Calculated properties

compound & space group & method & result \\
\hline
I4 Na1 Np1 & C2/m & r2SCAN+rVV10 shifted to the HSE06 gap & real part of the refractive index at 589 nm with the electric field 3° off the a axis 2.02; index of refraction at 589 nm almost perpendicular to the ab-plane 2.12; refractive index along the b axis at 589 nm 2.24 \\
Al1 Mo1 O4 & Cmmm & r2SCAN+U & electron DOS mass m$_{de}$ 4.8 m_0; effective density of states in the conduction band at 300 K 2.6e+20 cm⁻³; gap to the next-higher conduction band in the same spin channel 0.35 eV; valence-band hole effective mass 2.3 m_0; hole density-of-states effective mass 4.8 m_0; effective DOS N$_{v}$ (T = 300 K) 2.6e+20 cm⁻³ \\
LaYO2(O2) & Cm & r2SCAN, of the electrons alone, at long wavelengths & Δn 0.107; refr. index 2.009 \\
Ni2 Pd3 Pt1 & C2/m & HSE06 & calculated E$_{g}$ 0.00 eV \\